formula, symmetry, case, method, remark, result
Ag12Cd5HfSn5TcTe12Se12, C2, -, r2SCAN+rVV10, -, bulk modulus 43 GPa
Sr3Y(BO3)3, R-3, -, r2SCAN, -, energy of formation -3.18 eV per atom
Tm6Ni2Sn intermetallic, Immm, "wavelength: 430, thickness: 10", "r2SCAN, from the optical spectrum", -, plasma energy of the free electrons 1.59 eV
barium magnesium fluoride (BaMg2F6), P4/mmm, at T = 300 K, r2SCAN, -, lattice thermal conductivity 3.8 W/(m K); isotopically pure lattice thermal conductivity 3.8 W/(m K); lattice thermal conductivity in 100 nm grains 2.8 W/(m K); lattice thermal diffusivity 1.6 mm²/s; isochoric heat capacity 2.45 MJ/(m³ K); heat capacity weighted anharmonic linewidth percent of frequency 5.0
potassium holmium copper selenide (KHo2CuSe4), Cmcm, -, r2SCAN+rVV10, -, mean phonon frequency (K) 126 cm-1; mean phonon frequency (Ho) 101 cm-1; mean phonon frequency (Cu) 121 cm-1; mean phonon frequency (Se) 144 cm-1
Ga2TaAsO8, Cmmm, (010)-plane biaxial strain: -3.6%, LDA, -, theoretical band gap 1.56 eV
α-GaGeTe(0001) on tetragonal barium triselenide (100), -, -, r2SCAN+rVV10, -, work of separation 0.314 J/m²; shortest distance across 3.29 Å; interface dipole -0.214 eV
Ni3Cu, Pm-3m, -, r2SCAN, -, strongest Raman line efficiency 0 ×10⁻⁹ per cm per sr; total Raman efficiency 0 ×10⁻⁹ per cm per sr
C7H13N5, P-1, -, r2SCAN+rVV10, -, nearest neighbours (H–N) 1.06 Å; nearest neighbours (C–H) 1.09 Å; nearest neighbours (N–N) 1.31 Å; nearest neighbours (C–N) 1.33 Å
aluminum antimonide (001)/scandium phosphide interface, -, -, r2SCAN with HSE06 band edges, this method failed its lab check, electron barrier 0.88 eV; hole barrier 0.69 eV
lanthanum gallium silicide (La3Ga4Si6), P-3m1, -, r2SCAN, -, mean Bader charge (La) 1.43 e; mean Bader charge (Ga) 0.16 e; mean Bader charge (Si) -0.82 e
(NH4)2NaVF6, C2/m, -, r2SCAN+U, has imaginary modes; without LO-TO splitting, top optical phonon 3516 cm⁻¹
TlNbTeO6, Ima2, -, r2SCAN, -, energy of formation -1.80 eV per atom
indium oxide (In2O3), Pbca, at T = 300 K, r2SCAN, -, frequency below which heat is carried in 100 nm grains (50%) 79 cm-1; frequency below which heat is carried in 100 nm grains (90%) 183 cm-1
C7H8N4S, P21, -, r2SCAN+rVV10, -, hole mass (along b) 2.7 m_e; hole mass (along a) 2.9 m_e
CaTaNbO6, P-31c, -, r2SCAN, -, bulk over shear modulus 2.12; longitudinal sound speed 5.71 km/s; transverse sound speed 3.07 km/s; mean sound speed 3.43 km/s; Debye temperature 431 K; minimum lattice thermal conductivity 1.2 W/(m K)
ZnBeSe2, Pna21, "(010) surface, ending in Se over ZnBe, pattern: 1 of 2 that end so, from the bulk band edges", r2SCAN, -, surface electron affinity 2.83 eV
MnCu5 intermetallic, C2/m, -, r2SCAN, -, states at the Fermi level 0.35 per eV per atom
Rb2TeO4, Ama2, -, r2SCAN, -, hole mass (along a) 5.4 m_e; hole mass (along c) 18 m_e; hole mass (along b) 26 m_e
Y4Bi2SbSe, P2/m, -, r2SCAN+rVV10, -, states at Fermi level with spin-orbit coupling 0.27 per eV per atom
Zr2GeSb, R-3m, -, r2SCAN, -, mean interband ε2 from 800 to 2500 nm 12
ordered Si0.5Ge0.375Sn0.125, P3m1, -, r2SCAN, -, lowest optical phonon at the zone centre (negative if imaginary) 53.66 cm⁻¹
Zr8VSn2, Immm, -, r2SCAN, -, nearest neighbours (Zr–V) 2.62 Å; nearest neighbours (Zr–Zr) 3.01 Å; nearest neighbours (Zr–Sn) 3.09 Å
ordered CuTlS0.5Te1.5, C2, -, r2SCAN, -, energy of formation -0.20 eV per atom
niobium(110)/sodium fluoride (001) (rock salt type) interface, -, -, r2SCAN+rVV10 with HSE06 band edges, -, electron barrier 2.24 eV
Cr6CN3, R3, -, r2SCAN, -, nearest neighbours (Cr–N) 1.95 Å; nearest neighbours (Cr–C) 1.97 Å
HfRhPtIn intermetallic, F-43m, -, r2SCAN, -, energy of formation -0.85 eV per atom
Ca3Mg2In intermetallic, P4/mmm, -, r2SCAN, -, interband ε2 (3 eV) 6.3; interband ε2 (5 eV) 2.4
lanthanum germanide (La3Ge5), Fdd2, -, r2SCAN, -, energy of formation -0.85 eV per atom
Y2Ir5P2, R-3m, -, r2SCAN, -, energy of formation -0.86 eV per atom
clinopyroxene CaMgGe2O6, -, at T = 600 K, r2SCAN, -, frequency below which heat is carried in 100 nm grains (50%) 86 cm-1; frequency below which heat is carried in 100 nm grains (90%) 284 cm-1
Tl2GaGe2Si2BO12, I-4, temperature: 300, r2SCAN, -, lattice thermal conductivity along c at 300 K by the Boltzmann equation in r2SCAN 0.92 W/(m K)